At the r2SCAN level, intermetallic Sc3Ru4In [R-3m] shows a PDOS(EF) of scandium 3d orbitals per eV per atom of Sc of 0.28, a PDOS(EF) of ruthenium 4d orbitals per eV per atom of Ru of 0.98, a PDOS(EF) of indium 5s orbitals per eV per atom of In of 0.14 and a PDOS(EF) of indium 5p orbitals per eV per atom of In of 0.28.
According to r2SCAN, intermetallic HfTiNi2 [R-3m] has a resistivity × MFP, worst axis of 23.3 ×10⁻¹⁶ Ω m².
At the r2SCAN level, Ti2Pd2Au [Cmcm] shows a mean atomic volume of 15.9 Å³/atom.
According to r2SCAN+rVV10, the thallium gold tin iodide Tl2AuSnI6 [R3] has a shortest Au–I bond length of 2.91 Å, a shortest Sn–I bond length of 3.00 Å and a shortest Tl–I bond length of 3.57 Å.
According to r2SCAN+U+rVV10, (NH4)2MnF6 [P6_3mc] has a shortest N–H bond length of 1.02 Å and a shortest Mn–F bond length of 1.81 Å.
According to HSE06, LiSc2O3 [Cmcm] has a computed band-gap energy of 0.00 eV.
According to r2SCAN+rVV10, Cs2PoO3 [P-3] has a mean atomic volume of 25.9 Å³/atom.
At the r2SCAN level, intermetallic PtCu3 [I4/mmm] shows a resistivity × MFP, worst axis of 13.8 ×10⁻¹⁶ Ω m².
According to PBEsol, AlB4P3As2 [R3m] (external pressure of 1.5 GPa) has a softest optical mode frequency at q = 0 (negative if unstable) of 81.64 cm⁻¹.
According to HSE06 + spin-orbit coupling, p-type transport in Mg2TeSe [Cm] has a Seebeck coefficient at 300 K and a carrier concentration of 1e+18 cm⁻³ of 590 μV K⁻¹, a Seebeck coefficient at 300 K and a carrier concentration of 1e+19 cm⁻³ of 394 μV K⁻¹, a Seebeck coefficient at 300 K and a carrier concentration of 1e+20 cm⁻³ of 208 μV K⁻¹ and a Seebeck coefficient at 300 K and a carrier concentration of 1e+21 cm⁻³ of 33 μV K⁻¹.
At the perturbation theory (r2SCAN) level, BiRhTe [P213] (temperature: 600, bands: hse06, carriers: holes, doping: 19) shows an ion-clamped dielectric constant passed to AMSET of 31.9.
Experimentally, La2NiO4 (I4/mmm) has a band gap of 4.0 eV (K2NiF4 type). According to GW (G0W0 from r2SCAN), La2NiO4 [I4/mmm] has a computed band-gap energy of 2.03 eV.